Computed values

Task: estimate the r2SCAN+rVV10 result for amorphous Zr58Ta30Nb12 oxide (remark: a learned potential made the glass; this method failed its lab check; its conductivities tend to be low).
Answer: Allen-Feldman thermal conductivity at 300 K 0.889 W m-1 K-1 and thermal diffusivity κ/(ρc) at 300 K 0.368 mm²/s

Q: What does r²SCAN give for diffusion of interstitial F in tetragonal stannous oxide (-1 charge state) (remark: this method missed its lab check)?
A: The E<sub>mig</sub> (within the (0 0 1) plane) is 0.17 eV.

Q: What does r2SCAN with HSE06 band edges give for an O vacancy defect in Zr<sub>7</sub>Sr<sub>2</sub>O<sub>16</sub> (space group R-3) (site 6c at 0 0 0.43) (remark: further charges may be stable)?
A: The PL band width W(300 K) for hole capture by the 0 state is 0.61 eV.

Task: estimate the r²SCAN result for Al<sub>3</sub>CuTi<sub>2</sub> (space group R-3m).
Answer: enthalpy of formation -0.44 eV per atom